Q: What does r²SCAN+U+rVV10 give for V3O7 [P1]?
A: The cell volume V is 840.6 Å³ and the number of formula units Z is 6.

Q: What does PET-OMat-S (machine-learned potential) give for CrTaO4 [Cmmm, #65]?
A: The cell volume is 135.4 Å³ and the number of formula units Z is 2.

Q: What does MACE-MPA-0 (machine-learned potential) give for Tl2Cu2GeTe4 [Fmm2, #42]?
A: The cell volume (Z = 4) is 1063 Å³ and the volume per atom is 29.54 Å³.

Q: What does DFT-r2SCAN give for BeGePAs [Cc, #9]?
A: The unit-cell volume is 297.3 Å³ and the number of formula units Z is 4.